Q: What does r²SCAN give for intermetallic Sr$_{3}$Mg$_{2}$In (space group P$\bar{3}$m1)?
A: The unit cell volume (Z = 2) is 423.2 Å³ and the volume per atom is 35.27 Å³.

Q: What does LDA give for InAl$_{2}$P$_{2}$Sb (space group P3m1)?
A: The volume of the conventional unit cell is 143.4 Å³, the number of atoms in the cell is 6 and the volume per atom is 23.89 Å³.

Q: What does PBEsol give for NaHZnSiO$_{4}$ (space group P2$_{1}$2$_{1}$2$_{1}$)?
A: The unit cell volume is 369.3 Å³ and the number of atoms in the cell is 32.

Q: What does PBEsol give for Pt5Sn2 (space group P4/mmm)?
A: The unit cell volume is 121.2 Å³ and the number of formula units Z is 1.

Q: What does N12 give for cobalt tungsten phosphide (CoWP$_{2}$) (space group P6$_{3}$/mmc)?
A: The cell volume is 101.0 Å³, the number of atoms in the cell is 8 and the volume per atom is 12.62 Å³.

Q: What does r²SCAN give for Y3N (space group P3m1)?
A: The conventional cell volume is 852.8 Å³ and the number of atoms in the cell is 36.

Q: What does r²SCAN+rVV10 give for calcium titanium iridium oxide (CaTiIrO$_{6}$) (space group P2$_{1}$)?
A: The volume of the conventional unit cell (Z = 2) is 213.8 Å³.

Task: estimate the r²SCAN result for magnesium niobium oxide (Mg$_{3}$Nb$_{2}$O$_{8}$) (space group R$\bar{3}$m).
Answer: cell volume V (hexagonal axes, 39 atoms) 466.1 Å³

Q: What does r²SCAN+U give for lithium nickel silicate (space group Pmn2$_{1}$)?
A: The unit cell volume is 160.0 Å³ and the number of atoms in the cell is 16.

Task: estimate the MACE-MPA-0 (machine-learned potential) result for hafnium zirconium sulfide (HfZr$_{3}$S$_{8}$) (space group P$\bar{4}$m2).
Answer: volume of the conventional unit cell 251.1 Å³ and number of formula units Z 1

Task: estimate the MACE-MPA-0 (machine-learned potential) result for MnVSi2 (space group P21).
Answer: cell volume V 100.0 Å³ and number of atoms in the cell 8

Q: What does HSE06 give for intermetallic ZrFe$_{3}$Co$_{2}$ (space group Imm2)?
A: The conventional cell volume is 167.7 Å³ and the number of atoms in the cell is 12.

Task: estimate the r²SCAN+U result for tantalum tungsten oxide (TaWO$_{5}$) (space group C2/c).
Answer: unit cell volume 340.5 Å³, number of atoms in the cell 28 and volume per atom 12.16 Å³

Task: estimate the r²SCAN result for Th$_{4}$C$_{3}$N (space group R$\bar{3}$m).
Answer: unit cell volume (hexagonal axes, 24 atoms) 455.5 Å³

Q: What does optB86b-vdW give for intermetallic SrMg$_{2}$Pd (space group Cmcm)?
A: The unit-cell volume is 397.4 Å³, the number of atoms in the cell is 16 and the volume per atom is 24.84 Å³.

Q: What does PBEsol give for intermetallic Mn$_{3}$Cu$_{3}$ZnAl$_{5}$ (space group P4mm)?
A: The volume of the unit cell (12 atoms) is 152.5 Å³.

Task: estimate the r²SCAN+U result for manganese sulfate (space group I$\bar{4}$2m).
Answer: volume of the conventional unit cell (Z = 2) 133.7 Å³

Q: What does r²SCAN give for Cs$_{2}$CdGeI$_{6}$ (space group Fm$\bar{3}$m)?
A: The cell volume (40 atoms) is 1699 Å³.

Q: What does HSE06 give for intermetallic BaLa$_{2}$Ni (space group R3m)?
A: The unit-cell volume (hexagonal axes) is 469.8 Å³, the number of formula units Z is 3 and the volume per atom is 39.15 Å³.

Task: estimate the GFN1-xTB (tight binding) result for ordered Sn$_{0.25}$Si$_{0.75}$ (space group P3m1).
Answer: volume of the conventional unit cell (4 atoms) 96.46 Å³ and volume per atom 24.11 Å³

Task: estimate the r²SCAN result for CeNiSn (space group Pnma).
Answer: unit-cell volume 259.4 Å³, number of formula units Z 4 and volume per atom 21.62 Å³

Q: What does GFN1-xTB (tight binding) give for Si2GeC (space group P63mc)?
A: The volume of the unit cell is 132.9 Å³, the number of formula units Z is 2 and the volume per atom is 16.61 Å³.

Q: What does r²SCAN give for Cs2(UO2)2(SeO4)3 (space group P-421m)?
A: The cell volume V (46 atoms) is 817.9 Å³ and the volume per atom is 17.78 Å³.

Task: estimate the r²SCAN result for Pt5AgSe (space group P4/mmm).
Answer: cell volume 115.6 Å³, number of formula units Z 1 and volume per atom 16.52 Å³

Q: What does PBEsol give for NaCl-type radium selenide?
A: The unit cell volume (8 atoms) is 307.1 Å³ and the volume per atom is 38.39 Å³.

Task: estimate the PBEsol result for BaSrBiBr (space group R-3m).
Answer: volume of the conventional unit cell (hexagonal axes, Z = 6) 974.3 Å³ and volume per atom 40.59 Å³

Q: What does r²SCAN give for intermetallic Ca$_{2}$Pt$_{3}$AgGa$_{4}$ (space group P$\bar{4}$m2)?
A: The unit-cell volume (10 atoms) is 191.4 Å³.

Task: estimate the HSE06 result for intermetallic Cu$_{5}$Au$_{5}$Sn$_{2}$ (space group P2).
Answer: conventional cell volume (Z = 1) 192.8 Å³

Task: estimate the r²SCAN result for Ga3Al2PAs4 (space group Cm).
Answer: volume of the conventional unit cell 445.8 Å³ and number of formula units Z 2

Q: What does r²SCAN give for intermetallic CrAu$_{4}$ (space group I4/m)?
A: The cell volume V (10 atoms) is 170.6 Å³ and the volume per atom is 17.06 Å³.

Q: What does PW91 give for Zr$_{4}$CN$_{3}$ (space group Pm$\bar{3}$m)?
A: The unit cell volume (Z = 1) is 98.83 Å³.

Q: What does r²SCAN+D3(BJ) give for magnesium zinc chloride (MgZn$_{2}$Cl$_{6}$) (space group C2/m)?
A: The unit cell volume is 384.8 Å³, the number of formula units Z is 2 and the volume per atom is 21.38 Å³.